{"formula": "VRuFe2", "sg": "P4/mmm", "xc": "r2SCAN+SOC", "remark": "doubtful; another spin order may be lower", "net moment per formula unit [μB]": 3.95}
{"formula": "AgCoCl3 (silver cobalt chloride)", "sg": "Cmc2_1", "xc": "r2SCAN+D3(BJ)", "remark": "not the ground state", "total magnetic moment per formula unit [μB]": 3.0}
{"formula": "Pr2NpO4Se", "sg": "R-3m", "xc": "r2SCAN+U", "remark": "4f moments left out; the magnetic order is undecided", "magnetic moment per formula unit [μB]": 3.00}
{"formula": "USi2 (uranium silicide)", "sg": "I4_1/amd", "xc": "optB86b-vdW", "remark": "in its own antiferromagnetic order", "M_tot [μB per formula unit]": 0.00}
{"formula": "cubic perovskite CsMnF3", "xc": "PBE+U", "remark": "not the ground state", "M_tot [μB per formula unit]": 5.0}
{"formula": "FeCo5Ge3 (iron cobalt germanide)", "sg": "P6_3/mcm", "xc": "DFT-r2SCAN", "net magnetic moment [μB/formula unit]": 4.5}
{"formula": "PrNiO2 (praseodymium nickel oxide)", "sg": "P4/mmm", "xc": "vdW-DF2", "remark": "another spin order may be lower", "magnetic moment per formula unit [μB]": 2.01}
{"formula": "Fe-Co compound FeCo2", "sg": "I4/mmm", "xc": "DFT-PBE", "magnetic moment per formula unit [μB]": 5.70}